First-principles data

According to GGA-PBE, InTe in P63/mmc has a volume of the unit cell of 124.5 Å³ and a number of formula units Z of 2.
According to r²SCAN, Tl4PbBi3 in P3m1 has a volume of the unit cell (Z = 3) of 787.2 Å³ and a volume per atom of 32.80 Å³.